Calculated properties

Mg4MnS5 in C2/m by r²SCAN => electric field gradient V_zz at Mn 0.033 ×10²¹ V/m², asymmetry parameter η of the Mn EFG tensor 0.58, magnitude of the Mn quadrupole coupling constant 0.262 MHz, highest NQR transition frequency for Mn 0.074 MHz
C₁₅H₁₁NS in Cmc2₁ by r2SCAN+rVV10 => CBM effective mass 2.70 mₑ
La₃Ag₃In in P1̄ by r2SCAN+SOC => DOS within ~0.4 eV of E_F 0.987 states/eV per atom
Ti₅Sn₃O in P6₃/mcm by r²SCAN => crystallographic density D_x 6.78 g/cm3, energy relative to competing phases 13 meV atom⁻¹, E_coh 4.93 eV atom⁻¹, electronic density of states at the Fermi level N(E_F) 0.61 per eV per atom
CuZn₂O₃ in Cc by r²SCAN (remark: the magnetic order is undecided) => magnetic moment 0.17 μ_B/atom
Y2PtTe in R-3m by r2SCAN+rVV10 => single-crystal elastic constant C11 115 GPa, single-crystal elastic constant C12 42.8 GPa, single-crystal elastic constant C13 56.0 GPa, single-crystal elastic constant C33 122 GPa, single-crystal elastic constant C44 35.2 GPa, single-crystal elastic constant C14 15.0 GPa
ZrNi2P2 in P-3m1 by r²SCAN => DOS at E_F 0.55 per eV per atom
LiSr₃IrO₆ in C2/c by r²SCAN => bulk modulus B_0 106 GPa
Y₃Ni₂Al₇ in R3̄m by r²SCAN => real relative permittivity (n² − k²) at 633 nm 6.6, imaginary part of the dielectric function at 633 nm 22
Sb₂S₂Te in R3m by DD-RSH-CAM => theoretical bandgap 0.79 eV
ZrSnS₄ in Pmc2₁, 2D form, number of layers: 2 by HSE06+D3 => average nearest-neighbor distance ⟨d_NN⟩ 2.545 Å, z_max − z_min of the atomic positions 9.055 Å, mean layer spacing 6.146 Å
C₁₂H₁₈Cd₃N₁₂O₂S₄ in P1̄ by r2SCAN+rVV10 => splitting of the top two valence bands 0.01 eV
NbVCu2Ge4 in P4mm by r²SCAN => magnetic moment 0.00 μ_B/atom
K₂LiAlBi₂ in Ibam by r2SCAN+rVV10 => single-crystal elastic constant C44 9.5 GPa, single-crystal elastic constant C55 19.2 GPa, single-crystal elastic constant C66 10.8 GPa
Zr₂Ti₄MoN₇ in P1̄, V_Ti⁰ (site 2 of 2), cell size N_atoms = 42 by r²SCAN => mean outward NN displacement Δr around the defect 0.080 Å, maximum atomic displacement in the host lattice 0.239 Å
Ba2ZnO3 in Immm, +1% uniaxial strain along [100] by GGA-PBEsol => CBM effective mass 0.58 mₑ
MgAlCrO4 in Imma, (110) surface, ending in half a plane of Mg over AlCrO4 by r2SCAN+U => surface formation energy 1.65 J m⁻²
RbFeF₆ in R3̄m by vdW-DF2 => magnetic moment 0.38 μ_B/atom
La₉AlSn₂ in P4/mmm by r²SCAN (remark: metallic, and in good metals electrons carry most of the heat) => B/G 1.70, longitudinal sound velocity v_L 3.34 km s⁻¹, transverse speed of sound 1.92 km s⁻¹, average sound velocity 2.13 km s⁻¹, T_Debye 200 K, κ_ph,min 0.40 W/m·K
MgZrSe₂ in P6₃/mmc by r2SCAN+SOC => spin-splitting energy ΔE (VB) 0.00 meV, valence-band spin-splitting strength α_v 0.00 eV Å, spin splitting of the conduction band 0.00 meV, coefficient α of the linear-in-k spin splitting in the conduction band 0.00 eV Å
La₂TiPt₄Ge₃ in P4̄m2 by r²SCAN => relative change in magnetic moment per unit volumetric strain, (dM/M)/(dV/V) 14.8, bulk modulus under hydrostatic loading 134 GPa
beta-K₂Hg₃Ge₂S₈ by r2SCAN+rVV10 => ΔE_hull 0.0 meV atom⁻¹, E_coh 3.11 eV atom⁻¹, crystallographic density D_x 4.68 g/cm3, formation energy with SOC -0.660 eV atom⁻¹; vs experimental value: K2Hg3Ge2S8 (α, orthorhombic, Aea2): density 4.674 g/cm³ (from X-ray cell)
La₂PdAuGe₂ in P6̄m2 by r²SCAN => bulk modulus B_0 90 GPa
InSiTe3 in P-31m, holes by r2SCAN+SOC (remark: The undoped crystal's own electrons and holes change the coefficient by 10 μV/K or more up to 10¹⁸ per cm³ at 600 K and up to 10¹⁹ at 900 K, and the second set's often at heavier doping and lower temperature too. Those values, of which some even have their sign reversed, hang on the gap, and on giving electrons and holes the same relaxation time. r2SCAN usually makes a gap too narrow. HSE06 gives these bands a gap of 0.81 eV) => S (300 K, doping 1e+18 cm⁻³) 397 μV/K, S (300 K, doping 1e+19 cm⁻³) 219 μV/K, S (300 K, doping 1e+20 cm⁻³) 119 μV/K, S (300 K, doping 1e+21 cm⁻³) 71 μV/K